First-principles data

According to r2SCAN with spin–orbit coupling, trigonal sodium silver tin bromide (NaAgSnBr6) in P312, trigonal has a r2SCAN gap with the coupling of 0.96 eV.

At the r2SCAN+rVV10 level, P21/c Pd7Se2(10-1) on Pnma BeAl2O4(101) shows a shortest distance across of 2.04 Å and an interface dipole of 0.579 eV.

At the r2SCAN+rVV10 level, cubic bismuth antimonide (Bi3Sb) in Im-3m, cubic shows a bulk modulus of 56 GPa.

According to r2SCAN+rVV10, monoclinic C5H7N9 in Pc, monoclinic has an energy above hull of 252 meV/atom, a cohesive energy of 4.61 eV/atom and a density of 1.54 g/cm³.

According to r2SCAN+rVV10, C2/m TaSb2(20-1) on Pm-3m NiAl(111), fit 3 has a work of separation of 2.10 J/m², a shortest distance across of 2.33 Å and a contact potential of 0.471 eV.

According to r2SCAN+rVV10, amorphous Zr66La34 oxide (remark: a learned potential made the glass) has a density of 5.791 g/cm³, a Young's modulus of 117.495 GPa, a mean coordination of the cations of 6.682, a mean bond length of 2.263 Å and a formation energy of -3.721 eV/atom.

According to r2SCAN, trigonal barium zinc oxide (BaZnO2) in P3121, trigonal (remark: signs depend on the cell's orientation) has an electrons' part of the Pockels coefficient (r11) of -1.26 pm/V and an electrons' part of the Pockels coefficient (r41) of 0.00 pm/V.

According to LDA, hexagonal sodium zinc arsenide (NaZnAs) in P-6m2, hexagonal (remark: doubtful: the gap is so narrow that the bands may be crossed or inverted) has a theoretical smallest direct gap of 0.346 eV.